Computed values

- NbTiSe4 [P2/m]: r2SCAN+rVV10 avg. Bader charge (Ti) 1.66 e, avg. Bader charge (Nb) 1.66 e, avg. Bader charge (Se) -0.83 e
- CuPt2Co [Pmmm]: r²SCAN cell volume per atom 13.5 A^3/atom
- Al6La4O15 [C2/c]: r2SCAN shifted to the HSE06 gap direct absorption onset at α = 1 μm⁻¹ 6.37 eV, theoretical optical absorption onset relative to Eg 0.23 eV, direct absorption onset at α = 10 μm⁻¹ 6.68 eV, direct-transition absorption coefficient α(589 nm) 0.00 per μm, theoretical maximum power conversion efficiency of a 0.5 μm thick solar cell from direct absorption 0.0 %
- SrMgMnP2O8 [P-1]: r2SCAN+U energy above the ground-state hull 15 meV atom⁻¹, density 3.77 g/cm³
- Al2Rb2Si3O10 [Fdd2], at 300 K: r²SCAN median speed of the phonons responsible for heat conduction along the hardest heat-flow direction 1.2 km/s, median lifetime of heat-carrying phonons along the direction of lowest thermal conductivity 1.1 ps
- ScFrTe2 [P63/mmc]: r²SCAN static εr 14.4
- Pd6ScSb [P4/mmm], Sb-site As (As_Sb), 1 in 4: PBEsol substitution energy E_sub 0.93 eV
- In3CaGe4 [P3m1]: r²SCAN density 5.60 g/cm³, decomposition energy ΔEd (compound minus competing phases) 44 meV atom⁻¹, cohesive energy Ec 3.29 eV per atom, N(EF) 0.21 per eV per atom
- OsCs5O6 [C2/m]: r²SCAN closest Os–O contact distance 1.90 Å, closest Cs–O contact distance 2.83 Å
- CuAuPd6 [P4/mmm], +1.2% uniaxial strain along [001]: HSE06 cell volume per atom 14.9 A^3/atom
- Au4Cs5F [I4]: r²SCAN theoretical Eg^dir 2.58 eV, theoretical band gap with SOC 2.51 eV
- BaBi2Ga2O7 [C2], at 300 K: r²SCAN cutoff frequency for 50% of the phonon heat transport 33 cm-1, cutoff frequency for 90% of the phonon heat transport 125 cm-1